- ZnCd3STe3 in No. 156: HSE06 cell volume 250.9 Å³, number of atoms in the cell 8, volume per atom 31.36 Å³
- Ti4SnPN2 in No. 187: MACE-MPA-0 (machine-learned potential) unit cell volume 106.5 Å³, number of formula units Z 1, volume per atom 13.32 Å³